DFT results

Formula & Symmetry & Theory & Remark & Pugh's ratio B/G & Speed of longitudinal sound waves [km/s] & Transverse sound velocity [km/s] & Mean sound velocity vm [km/s] & Debye temperature [K] & Minimum phonon thermal conductivity [W m⁻¹ K⁻¹] \\
\hline
In2AlVO6 & R3 & r2SCAN+U & - & 2.58 & 6.86 & 3.47 & 3.89 & 525 & 1.6 \\
V₂NiGa & Immm, no. 71 & DFT-r2SCAN & metallic, and in good metals electrons carry most of the heat & 2.16 & 5.77 & 3.08 & 3.44 & 438 & 1.2 \\
Ca₃Au₄In & R3̄m, no. 166 & DFT-r2SCAN & metallic, and in good metals electrons carry most of the heat & 3.94 & 2.93 & 1.27 & 1.44 & 152 & 0.38 \\
Y3Rh2Ir & P-3m1 & DFT-r2SCAN & metallic, and in good metals electrons carry most of the heat & 3.35 & 4.34 & 2.00 & 2.26 & 248 & 0.63 \\
chalcopyrite Ga₂AsP & - & DFT-r2SCAN & - & 1.52 & 5.62 & 3.33 & 3.69 & 395 & 0.89 \\
CsScTe₂ & R3̄m, no. 166 & r2SCAN+rVV10 & - & 1.69 & 3.45 & 1.98 & 2.20 & 199 & 0.38 \\
Y2Rh4AlGe3 & P-4m2 & DFT-r2SCAN & metallic, and in good metals electrons carry most of the heat & 4.42 & 4.97 & 2.07 & 2.35 & 269 & 0.75 \\
BaMg₅Si₂ & Immm, no. 71 & DFT-r2SCAN & metallic, and in good metals electrons carry most of the heat & 1.23 & 5.91 & 3.70 & 4.07 & 421 & 0.89 \\
Ba₁₂Pd₅Pt & C2/m, no. 12 & r2SCAN+rVV10 & metallic, and in good metals electrons carry most of the heat & 2.37 & 2.14 & 1.11 & 1.24 & 104 & 0.19 \\
HfNbFeSi₂ & C2/m, no. 12 & DFT-r2SCAN & metallic, and in good metals electrons carry most of the heat & 1.61 & 6.08 & 3.54 & 3.93 & 475 & 1.2 \\
BiB2O4F & P32 & DFT-r2SCAN & - & 1.57 & 5.38 & 3.16 & 3.50 & 475 & 1.4 \\
Sn₄Sb₂TeSe & Fmm2, no. 42 & r2SCAN+rVV10 & metallic, and in good metals electrons carry most of the heat & 2.67 & 3.30 & 1.65 & 1.85 & 179 & 0.39 \\
Ba₂RuO₅ & P4/mmm, no. 123 & DFT-r2SCAN & - & 2.14 & 4.66 & 2.50 & 2.79 & 325 & 0.82 \\
C5NCl5 & Pc & r2SCAN+rVV10 & - & 1.99 & 3.23 & 1.77 & 1.97 & 225 & 0.55 \\
Zr4AgZn3 & P4/mmm & DFT-r2SCAN & metallic, and in good metals electrons carry most of the heat & 4.55 & 4.46 & 1.84 & 2.08 & 233 & 0.64 \\
HfNbMn₄ & F4̄3m, no. 216 & DFT-r2SCAN & metallic, and in good metals electrons carry most of the heat & 1.01 & 4.86 & 3.18 & 3.48 & 416 & 1.0 \\
RbCeNiS₃ & Cmcm, no. 63 & r2SCAN+rVV10 & - & 1.59 & 3.89 & 2.28 & 2.53 & 258 & 0.55 \\
MnPS & P21/c & DFT-r2SCAN & - & 1.33 & 7.11 & 4.36 & 4.81 & 582 & 1.5 \\
Ca₂RhPd₃Sn₄ & P4̄m2, no. 115 & DFT-r2SCAN & metallic, and in good metals electrons carry most of the heat & 4.03 & 3.93 & 1.70 & 1.92 & 204 & 0.52 \\
C₈H₁₀FeO₄ & P1̄, no. 2 & r2SCAN+rVV10 & - & 1.72 & 4.13 & 2.37 & 2.63 & 377 & 1.1 \\
Ni₅Cu & P4/mmm, no. 123 & DFT-r2SCAN & metallic, and in good metals electrons carry most of the heat & 2.17 & 6.03 & 3.22 & 3.60 & 487 & 1.4 \\
SrLa₄Zn₅ & P4/mmm, no. 123 & DFT-r2SCAN & metallic, and in good metals electrons carry most of the heat & 1.71 & 3.62 & 2.08 & 2.31 & 229 & 0.48 \\
Tb₈Rh₅C₁₂ & C2/m, no. 12 & DFT-r2SCAN & metallic, and in good metals electrons carry most of the heat & 1.93 & 4.83 & 2.68 & 2.98 & 362 & 0.94 \\
Sr₄Pd₂Al₃ & C2/m, no. 12 & DFT-r2SCAN & metallic, and in good metals electrons carry most of the heat & 1.99 & 3.71 & 2.03 & 2.27 & 221 & 0.46 \\